DFT results

At the r²SCAN level, NaLa2IrO6 (P21/c, no. 14) shows an energy above the convex hull of 0.0 meV per atom, an E_coh per atom of 5.82 eV atom⁻¹, a mass per unit volume of 7.31 g/cc and a DFT+SOC formation energy of -2.528 eV atom⁻¹.
According to r2SCAN+rVV10, a film of tetragonal Cu2CdSiTe4(001) on rhombohedral NaRhO2(10-14) has a work of separation per unit area of 0.827 J/m², a minimum distance across the interface d_min of 1.95 Å and an interfacial dipole of 0.675 eV.
According to r²SCAN, Cu4TiGeSe3S3 (Cm, no. 8) (m/n superlattice, m = 2, n = 2) has a formation enthalpy of -0.6 eV atom⁻¹.
At the r²SCAN level, LaTm3S6 (P21/m, no. 11) shows a stiffness coefficient c11 of 131 GPa, a stiffness coefficient c12 of 40.2 GPa, a stiffness coefficient c13 of 56.8 GPa, a stiffness coefficient c22 of 139 GPa, a stiffness coefficient c23 of 55.3 GPa and a stiffness coefficient c33 of 142 GPa.
At the HSE06 level, the (10-10) surface plane of Li8SiO6 (P63cm, no. 185) (terminated by Li over LiO, from the bulk band edges) shows a surface electron affinity χ of -0.8 eV.
At the HSE06 level, N on O's site in BaNb2O4 (Pbcm) (site 8e at 0.01 0.15 0.5) shows a (0/−1) CTL above the VBM of 0.04 eV and a (0/−1) CTL below the CBM of 1.42 eV.
At the r2SCAN shifted to the HSE06 gap level, Ca2LaBiO6 (R-3) shows an ordinary refractive index at 589 nm of 2.03 and a refractive index for 589 nm light polarised parallel to the c-axis of 2.02.
According to r2SCAN+rVV10, BaSrIrGe (R3m, no. 160) has a bare plasma frequency ωpl of 3.44 eV, a root-mean-square Fermi velocity of 4.35 ×10⁵ m/s, a product of resistivity and mean free path of 19.1 ×10⁻¹⁶ Ω m², a ħω_p,min of 1.27 eV, a max. plasma freq. of 4.12 eV and a ρ × λ (best axis) of 13.6 ×10⁻¹⁶ Ω m².
At the r²SCAN level, the (10-10) surface plane of ZrZn3 (P63/mmc, no. 194) shows an E_vac − EF of 4.3 eV.
At the r²SCAN level, FeRhPd2Pt2 (Pmc21, no. 26) shows a distance between the nearest iron and platinum atoms of 2.65 Å, a distance between the nearest rhodium and platinum atoms of 2.69 Å, a distance between the nearest palladium and platinum atoms of 2.70 Å and a shortest Pd–Pd distance of 2.73 Å.
At the PET-OMAD-S (machine-learned potential) level, Zn8S5Se2Te (P3m1, no. 156) shows a lowest optical phonon frequency at Γ (imaginary shown as negative) of 26.19 cm^-1.
According to r²SCAN, La13Nd6O28 (P-3m1) has a V/N of 16 A^3/atom.
At the r2SCAN+D3(BJ) level, La2GeBr2 (P-3m1, no. 164) (remark: without LO-TO splitting) shows a highest Γ-point phonon frequency of 185 cm^-1.
At the r²SCAN level, CaIrF6·2H2O (P21/c, no. 14) shows a maximum spin moment within an atomic sphere of 0.50 μ_B and an energy difference E_non-AM − EAM between the most stable non-altermagnetic and altermagnetic orders of -0.3 meV per magnetic atom.
At the HSE06 level, a substitutional O impurity at the Cl site (OCl) in Mg(NH3)2Cl2 (C2/m, no. 12) (remark: The perfect crystal gains by a distortion that a defect or a carrier set off in another calculation, so it is probably unstable at 0 K, and these numbers are for the undistorted form) shows a (+1/0) CTL above the VBM of 1.51 eV, a (+1/0) CTL below the CBM of 4.86 eV, a (0/−1) CTL above the VBM of 2.82 eV and a (0/−1) CTL below the CBM of 3.55 eV.
According to HSE06, Ce5Sm3N8 (R-3m) (remark: 4f moments left out) has a largest unsigned sphere-projected magnetic moment among cerium sites of 0.86 μ_B.
At the r²SCAN level, the (100) surface plane of Na2Tl5Ag3Mg2Hg2S14 (C222, no. 21) (remark: may be polar) shows a specific surface energy of 0.7 J/m².
At the r2SCAN+U level, TiSn2V3(PO4)6 (P1) shows a V/N of 13 A^3/atom.
At the PBEsol level, Sc4GeSe2Te (P2/m, no. 10) shows a V/N of 21 A^3/atom.
According to r²SCAN, SrAg2InGe (Imm2, no. 44) has an interband contribution to ε2 at 3 eV of 13 and an interband contribution to ε2 at 5 eV of 4.9.
According to r²SCAN, MgRh2Ga5 (Immm, no. 71) has a V/N of 16 A^3/atom.
At the SCAN level, NiSn2P3 (Cm, no. 8) shows an average DOS within approximately ±0.4 eV of the Fermi level of 0.273 states/eV per atom.
According to r²SCAN, Hf2ZrNiPd3As4 (Pm, no. 6) has a Hf 5d PDOS at EF (states/eV/Hf atom) of 0.18, a Zr 4d PDOS at EF (states/eV/Zr atom) of 0.28, a Ni 3d PDOS at EF (states/eV/Ni atom) of 0.17, a Pd 4d PDOS at EF (states/eV/Pd atom) of 0.061, an As 4s PDOS at EF (states/eV/As atom) of 0.004 and an As 4p PDOS at EF (states/eV/As atom) of 0.062.
According to r²SCAN, the (110) surface plane of Ba4LaO5 (I4, no. 79) (terminated by Ba over O) has a displacement of surface barium atoms away from the middle of the slab of 0.03 Å.
At the r²SCAN level, CuMg2O3 (C2/m, no. 12) (evaluated at temperature T = 600 K) shows a lattice contribution to the thermal conductivity parallel to a of 8.6 W/(m K), a κph ∥ b of 8.4 W/(m K) and a lattice thermal conductivity κl in the c direction of 7.5 W/(m K).
According to r²SCAN, ZnInCrSe4 (Imma, no. 74) has a V/N of 23 A^3/atom.
At the r²SCAN level, Rb2Na(O2)4 (C2/m, no. 12) shows a mean Bader effective charge QB of Rb of 0.91 e, a mean Bader effective charge QB of Na of 0.90 e and a mean Bader effective charge QB of O of -0.34 e.
At the r²SCAN level, AlHf4N3 (P63/mmc) shows a ħω_p (intraband, unscreened) of 2.98 eV, a minimum unscreened plasma energy over polarizations of 2.91 eV, a position of the lowest plasmon resonance of 17.55 eV, a plasmonic quality factor −ε1/ε2 at 633 nm of 0.09, a total solar absorptance of an opaque surface of 37 % and a daylight transmittance of a 10 nm film of 17 %.
According to r²SCAN, Pt2Cu3 (C2/m, no. 12) has a resistivity–mean free path product along the worst axis of 13.4 ×10⁻¹⁶ Ω m².
According to r²SCAN, Sc12HfIn3 (P4/mmm, no. 123) has a bare plasma frequency ωpl of 1.70 eV, a root-mean-square Fermi velocity of 1.96 ×10⁵ m/s, a product of resistivity and mean free path of 36.2 ×10⁻¹⁶ Ω m², a ħω_p,min of 1.44 eV, a max. plasma freq. of 1.82 eV and a ρ × λ (best axis) of 31.0 ×10⁻¹⁶ Ω m².
At the r2SCAN+rVV10 level, BaRuInP (P4/nmm, no. 129) shows a Ba 5p orbital occupancy per atom of 6.0, an occupied Ba 5p band centre relative to EF of -14.07 eV, a Ru 4d orbital occupancy per atom of 7.6, an occupied Ru 4d band centre relative to EF of -2.92 eV, an In 5s orbital occupancy per atom of 1.3 and an occupied In 5s band centre relative to EF of -5.32 eV.
According to r²SCAN, PtAu2Zn2 (Cmmm) has an interband contribution to ε2 at 0.5 eV of 36, an interband contribution to ε2 at 0.75 eV of 19, an interband contribution to ε2 at 1 eV of 24, an interband contribution to ε2 at 1.25 eV of 23, an interband contribution to ε2 at 1.5 eV of 18 and an interband contribution to ε2 at 2 eV of 12.